Simulation summary

| Formula | Symmetry | Theory | Result |
|---|---|---|---|
| BeMn3O4 | I-42m, tetragonal | r2SCAN+U | unit cell volume 179.7 Å³; number of formula units Z 2 |
| CsNaPtH2 | R3m, rhombohedral | r²SCAN | unit cell volume (hexagonal axes, Z = 3) 416.5 Å³ |
| Ge | - | PBEsol | unit cell volume (8 atoms) 184.0 Å³ |
| BeCd3Te4 | I-42m, tetragonal | PET-OMat-S (machine-learned potential) | unit cell volume (16 atoms) 516.9 Å³; volume per atom 32.31 Å³ |